{"compound": "La2Ta3O8S2", "space_group": "Pnnm", "method": "r2SCAN", "constant-volume heat capacity at 50 K [J/(mol K)]": 57, "constant-volume heat capacity at 100 K [J/(mol K)]": 144, "constant-volume heat capacity at 200 K [J/(mol K)]": 250, "constant-volume heat capacity at 298 K [J/(mol K)]": 300, "constant-volume heat capacity at 600 K [J/(mol K)]": 351, "constant-volume heat capacity at 1000 K [J/(mol K)]": 364}
{"compound": "pyrochlore Gd2Ti2O7", "system": "element: Gd", "method": "harmonic phonons (r²SCAN+U, with PBEsol's Born charges)", "ratio of upper to lower edge of the lowest phonon band gap (r2SCAN+U, 1 if no gap)": 1.14, "r2SCAN+U ZPE [meV/atom]": 62.5, "phonon entropy at 298 K calculated with r²SCAN+U [J/(mol K)]": 236, "harmonic isochoric heat capacity at 298 K from r2SCAN with a Hubbard U correction [J/(mol K)]": 214, "centroid of the Gd partial vibrational DOS (r2SCAN+U) [cm⁻¹]": 114, "mean force constant of the gadolinium sublattice at the r²SCAN+U level [N/m]": 199}
{"compound": "BiScO3", "space_group": "R3c", "method": "r2SCAN", "isotropically averaged linear thermal expansion coefficient (TEC) at 300 K [ppm/°C]": 5.889, "Grüneisen coefficient at a temperature of 300 K": 0.654, "Cp (300 K) [J/(mol K)]": 102.60, "third-law entropy at 298.15 K [J/(mol K)]": 115.85}
{"compound": "LaNi5Zn7", "space_group": "Imm2", "method": "r2SCAN", "energy above the ground-state hull [meV/atom]": 43, "cohesive energy per atom [eV/atom]": 3.15, "N(E_F) [per eV per atom]": 0.40, "unrenormalized Sommerfeld coefficient γ_0 [mJ/(mol K²)]": 12.2, "ρ [g/cc]": 8.19}
{"compound": "D0a TiCu3", "method": "r2SCAN", "constant-volume heat capacity at 50 K [J/(mol K)]": 21.6, "constant-volume heat capacity at 100 K [J/(mol K)]": 59.2, "constant-volume heat capacity at 200 K [J/(mol K)]": 86.4, "constant-volume heat capacity at 298 K [J/(mol K)]": 93.2, "constant-volume heat capacity at 600 K [J/(mol K)]": 98.0, "constant-volume heat capacity at 1000 K [J/(mol K)]": 99.2}
{"compound": "La2Al3Sn3", "space_group": "Pmmm", "method": "r2SCAN", "energy above the ground-state hull [meV/atom]": 109, "cohesive energy per atom [eV/atom]": 3.97, "N(E_F) [per eV per atom]": 0.56, "unrenormalized Sommerfeld coefficient γ_0 [mJ/(mol K²)]": 10.56, "ρ [g/cc]": 5.95, "formation enthalpy with spin-orbit coupling [eV/atom]": -0.424}
{"compound": "rock-salt BaO", "space_group": "Fm-3m", "method": "r2SCAN", "Grüneisen coefficient at a temperature of 300 K": 1.792, "Cp (300 K) [J/(mol K)]": 48.02, "third-law entropy at 298.15 K [J/(mol K)]": 72.18, "measured": "Grüneisen parameter = 1.56, heat capacity = 47.4 J/(mol K) (298.15 K), standard entropy = 70.2 J/(mol K) (298 K)"}
{"compound": "Hf2GaGe", "space_group": "P2_1/m", "method": "r2SCAN", "energy above the ground-state hull [meV/atom]": 0.0, "cohesive energy per atom [eV/atom]": 5.56, "N(E_F) [per eV per atom]": 0.35, "unrenormalized Sommerfeld coefficient γ_0 [mJ/(mol K²)]": 3.32, "ρ [g/cc]": 11.39, "formation enthalpy with spin-orbit coupling [eV/atom]": -0.697}